crystal, space group, theory, result
orthorhombic Nb6TaMo, Cmcm, r2SCAN, unit cell volume 564.7 Å³; number of atoms in the cell 32
tetragonal Li2LuInO4, I-4m2, SevenNet-l3i5 (machine-learned potential), cell volume (Z = 2) 185.6 Å³
orthorhombic Ni3Ag5, Cmmm, SevenNet-l3i5 (machine-learned potential), unit-cell volume (16 atoms) 247.0 Å³
tetragonal barium cyanamide, -, r2SCAN, unit cell volume 261.3 Å³; number of formula units Z 4